Simulation summary

According to r2SCAN + spin-orbit coupling, LiCeF5 (I41/a) has a hole-band spin splitting of 0.00 meV, a valence-band linear Rashba/Dresselhaus spin-splitting coefficient of 0.00 eV Å, a spin splitting of the conduction band of 0.00 meV and a spin-splitting strength α in the conduction band of 0.00 eV Å.